Calculated properties

LiTi$_3$CN$_3$ (space group Pm$\bar{3}$m, No. 221)
functional: DFT (r2SCAN)
unit-cell volume: 74.40 Å³
number of atoms in the cell: 8

MoFeCuMg (space group P4mm)
functional: PET-OMat-S (machine-learned potential)
unit-cell volume: 57.57 Å³
number of atoms in the cell: 4

Rb$_2$Na$_2$Sn$_2$Sb$_2$BrCl (space group R3m, No. 160)
functional: HSE06+D3
unit-cell volume (hexagonal axes): 942.0 Å³
number of formula units Z: 3

HfSTe (space group P3m1, No. 156)
functional: PBE+D3(BJ)
unit-cell volume (3 atoms): 75.35 Å³

Ti$_3$O (space group Cmmm, No. 65)
functional: DFT (r2SCAN)
unit-cell volume: 106.8 Å³
number of atoms in the cell: 8

ZnAlPSe (space group R3m, No. 160)
functional: DFT (PBEsol)
unit-cell volume (hexagonal axes, Z = 3): 255.6 Å³
volume per atom: 21.30 Å³

K3GdF6 (space group P21/c)
functional: PBE0
unit-cell volume (20 atoms): 389.0 Å³

Cu$_4$Co$_3$Ni (space group P4/mmm, No. 123)
functional: DFT (PBE)
unit-cell volume: 91.28 Å³
number of atoms in the cell: 8
volume per atom: 11.41 Å³

Fe$_2$Rh$_3$Ir$_4$ (space group C2/m, No. 12)
functional: DFT (r2SCAN)
unit-cell volume: 247.7 Å³
number of atoms in the cell: 18

Bi$_2$AuS$_3$Cl (space group Cm, No. 8)
functional: vdW-DF3-opt2
unit-cell volume: 412.0 Å³
number of formula units Z: 2

VI$_3$ (space group P$\bar{1}$, No. 2)
functional: r²SCAN+U+rVV10
unit-cell volume (8 atoms): 281.6 Å³

Cs$_3$NbO$_8$ (space group I$\bar{4}$2m, No. 121)
functional: MACE-MPA-0 (machine-learned potential)
unit-cell volume: 480.0 Å³
number of formula units Z: 2
volume per atom: 20.00 Å³

cuprostibite (Cu$_2$Sb)
functional: PET-OMat-S (machine-learned potential)
unit-cell volume (Z = 2): 98.78 Å³

Hg$_2$PCl$_2$ (space group C2/m, No. 12)
functional: r²SCAN+rVV10
unit-cell volume (20 atoms): 471.2 Å³

TiO$_2$ (space group Pnma, No. 62)
functional: MACE-MPA-0+D3(BJ) (machine-learned potential)
unit-cell volume (Z = 4): 204.6 Å³

In$_3$AsTe$_3$ (space group R3m, No. 160)
functional: r²SCAN+rVV10
unit-cell volume (hexagonal axes, 21 atoms): 703.1 Å³

Re$_3$Si$_4$ (space group I4/mmm, No. 139)
functional: hybrid DFT (HSE06)
unit-cell volume: 180.7 Å³
number of atoms in the cell: 14

K$_2$FeSiO$_4$ (space group I$\bar{4}$, No. 82)
functional: r²SCAN+U
unit-cell volume: 241.0 Å³
number of formula units Z: 2
volume per atom: 15.06 Å³

MnRu$_3$P$_2$ (space group Pmn2$_1$, No. 31)
functional: DFT-LDA
unit-cell volume: 144.5 Å³
number of formula units Z: 2

Bi$_4$AsO$_4$I (space group C2/m, No. 12)
functional: DFT (r2SCAN)
unit-cell volume: 407.3 Å³
number of formula units Z: 2
volume per atom: 20.36 Å³

C16H11NO3 (space group P-1)
functional: r²SCAN+rVV10
unit-cell volume: 593.3 Å³
number of formula units Z: 2
volume per atom: 9.570 Å³

Li2AgF4 (space group I4/mmm)
functional: DFT (r2SCAN)
unit-cell volume: 163.9 Å³
number of atoms in the cell: 14

Ta$_2$Si$_3$C$_5$ (space group R3m, No. 160)
functional: MACE-MPA-0 (machine-learned potential)
unit-cell volume (hexagonal axes, 30 atoms): 358.4 Å³
volume per atom: 11.95 Å³

YRh$_2$GaSi (space group P4/nmm, No. 129)
functional: MACE-MPA-0 (machine-learned potential)
unit-cell volume (10 atoms): 172.6 Å³
volume per atom: 17.26 Å³